Simulation summary

| compound | space group | case | theory | remark | theoretical bandgap energy [eV] |
|---|---|---|---|---|---|
| In2Rh2Ba | P4/nmm, #129 | - | DFT (r2SCAN) | - | 0.00 |
| ordered Ba0.5Ca0.5SrZnBi2 | Cm, #8 | +3% biaxial strain in the (001) plane | B3PW91 | - | 0.50 |
| cubic CoO | Fm-3m, #225 | -0.8% biaxial strain in the (110) plane | DFT (PBEsol) | not the ground state | 0.00 |
| ordered PbS0.625Se0.375 | Cm, #8 | Cm order with 50% unlike pairs | hybrid DFT (HSE06) | - | 0.86 |
| PaRuP | P-6m2 | - | DFT (r2SCAN) | - | 0.00 |
| CuKRbF4 | Cmcm, #63 | - | hybrid DFT (HSE06) | - | 2.88 |
| ordered Cu2ZrTe2.5S0.5 | Cm, #8 | - | hybrid DFT (HSE06) | - | 0.66 |
| Co4ZrSc2Ge4 | Immm, #71 | - | DFT (r2SCAN) | - | 0.00 |